First-principles data

Zr3Os4Al in R-3m, spin-orbit: if heavy by Ziman's formula (on r2SCAN's electron-phonon coupling, with PBEsol's spin-orbit correction) → phonon-limited TCR at room temperature (r2SCAN, including any SOC correction) 0.367 % per K
HfGeSi in Cmcm, spin-orbit: if heavy by Ziman's formula (on r2SCAN's electron-phonon coupling, with PBEsol's spin-orbit correction) → phonon-limited TCR at room temperature (r2SCAN, including any SOC correction) 0.383 % per K
Ca₃Pt₃Al in Cmcm by Ziman's formula (on r2SCAN's electron-phonon coupling, with PBEsol's spin-orbit correction) → phonon-limited TCR at room temperature (r2SCAN, including any SOC correction) 0.356 % per K
Nb5W in Cmmm by Ziman's formula (on r2SCAN's electron-phonon coupling, with PBEsol's spin-orbit correction) → phonon-limited TCR at room temperature (r2SCAN, including any SOC correction) 0.359 % per K